DFT results

r2SCAN gives Fe5CrTa6 (Cmmm) an E above hull of 55 meV/atom, an energy of cohesion of 6.24 eV per atom, an electronic density of states at the Fermi level N(EF) of 0.59 per eV per atom, a γ_band of 16.7 mJ/(mol K²), a volumetric mass density of 13.67 g/cm3 and a heat of formation with spin-orbit effects included of -0.042 eV per atom.
r2SCAN predicts that ZnAgCuZr (F-43m) has an E above hull of 95 meV/atom, an energy of cohesion of 3.60 eV per atom, an electronic density of states at the Fermi level N(EF) of 0.33 per eV per atom, a γ_band of 3.12 mJ/(mol K²) and a volumetric mass density of 8.41 g/cm3.
r2SCAN gives Y2ScAlO (P4/mmm) an E above hull of 14 meV/atom, an energy of cohesion of 5.24 eV per atom, an electronic density of states at the Fermi level N(EF) of 0.71 per eV per atom, a γ_band of 8.35 mJ/(mol K²) and a volumetric mass density of 4.49 g/cm3.
r2SCAN+rVV10 gives Rb4ThPu3Se8 (R-3m) an E above hull of 0.0 meV/atom, an energy of cohesion of 4.49 eV per atom, an electronic density of states at the Fermi level N(EF) of 0.59 per eV per atom, a γ_band of 22.4 mJ/(mol K²), a volumetric mass density of 6.25 g/cm3 and a heat of formation with spin-orbit effects included of -1.817 eV per atom.